{"compound": "FeGe₂SbO₈", "space_group": "Pm, no. 6", "method": "r2SCAN+U", "unit-cell volume [Å³]": 123.1, "number of formula units Z": 1}
{"compound": "B2AsSb", "space_group": "R3m", "method": "PBEsol", "unit-cell volume (hexagonal axes) [Å³]": 189.5, "number of atoms in the cell": 12}
{"compound": "W₃ZrO₈", "space_group": "P2/m, no. 10", "method": "PBE", "unit-cell volume [Å³]": 141.1, "number of formula units Z": 1}
{"compound": "Lu(SeO₃)F", "space_group": "P2₁/m, no. 11", "method": "r2SCAN", "unit-cell volume (12 atoms) [Å³]": 191.5, "volume per atom [Å³]": 15.96}
{"compound": "Nb2PtNiCu2Al2", "space_group": "P-4m2", "method": "rVV10", "unit-cell volume [Å³]": 119.2, "number of formula units Z": 1, "volume per atom [Å³]": 14.90}
{"compound": "Ru₄NiSi₁₀", "space_group": "I4/m, no. 87", "method": "PBE", "unit-cell volume [Å³]": 427.5, "number of atoms in the cell": 30}
{"compound": "MnCo₂", "space_group": "P-3m1, no. 164", "method": "PET-OMAD-S (machine-learned potential)", "unit-cell volume [Å³]": 29.92, "number of atoms in the cell": 3}
{"compound": "La₄RuAu₃", "space_group": "Pmm2, no. 25", "method": "SevenNet-l3i5 (machine-learned potential)", "unit-cell volume (8 atoms) [Å³]": 216.4, "volume per atom [Å³]": 27.05}
{"compound": "Ti₃PtC", "space_group": "R-3c, no. 167", "method": "r2SCAN", "unit-cell volume (hexagonal axes, 30 atoms) [Å³]": 424.8, "volume per atom [Å³]": 14.16}
{"compound": "Heusler MnCo₂Ge", "method": "SevenNet-0 (machine-learned potential)", "unit-cell volume [Å³]": 188.5, "number of formula units Z": 4}
{"compound": "IrCu₂Al₃", "space_group": "Cmmm, no. 65", "method": "HSE06", "unit-cell volume [Å³]": 158.5, "number of formula units Z": 2}
{"compound": "In4GaP5", "space_group": "I-4", "method": "r2SCAN+SOC", "unit-cell volume (20 atoms) [Å³]": 490.6, "volume per atom [Å³]": 24.53}
{"compound": "MgFeGa", "space_group": "P4/nmm, no. 129", "method": "r2SCAN", "unit-cell volume (6 atoms) [Å³]": 96.18}
{"compound": "BaGa₂Ge₂", "space_group": "P-3m1, no. 164", "method": "SevenNet-l3i5 (machine-learned potential)", "unit-cell volume [Å³]": 128.3, "number of atoms in the cell": 5}
{"compound": "CrC2", "space_group": "P6/mmm", "method": "MACE-MPA-0 (machine-learned potential)", "remark": "not the ground state", "unit-cell volume (Z = 1) [Å³]": 22.03}
{"compound": "RbHf₅Te₈", "space_group": "C2/m, no. 12", "method": "r2SCAN", "unit-cell volume [Å³]": 833.8, "number of formula units Z": 2}
{"compound": "CaO₂", "space_group": "Immm, no. 71", "method": "LAK", "unit-cell volume (6 atoms) [Å³]": 78.05}
{"compound": "PdAu₆", "space_group": "P4/mmm, no. 123", "method": "r2SCAN", "unit-cell volume [Å³]": 129.4, "number of atoms in the cell": 7}
{"compound": "SrMgO₂", "space_group": "I4₁/amd, no. 141", "method": "rigid-ion Morse (force field)", "unit-cell volume [Å³]": 217.0, "number of formula units Z": 4}
{"compound": "LiErS₂", "space_group": "R-3m, no. 166", "method": "rev-vdW-DF2", "unit-cell volume (hexagonal axes) [Å³]": 473.0, "number of atoms in the cell": 24, "volume per atom [Å³]": 19.71}
{"compound": "KGa", "space_group": "Pnma, no. 62", "method": "r2SCAN", "unit-cell volume [Å³]": 287.3, "number of atoms in the cell": 8}
{"compound": "delafossite CoPdO₂", "method": "PBEsol", "unit-cell volume (hexagonal axes) [Å³]": 121.0, "number of formula units Z": 3}
{"compound": "SrNiLiGa", "space_group": "R3m, no. 160", "method": "r2SCAN+rVV10", "unit-cell volume (hexagonal axes) [Å³]": 246.6, "number of atoms in the cell": 12}
{"compound": "AgCdAsO₄", "space_group": "Fdd2, no. 43", "method": "r2SCAN", "unit-cell volume (56 atoms) [Å³]": 763.3}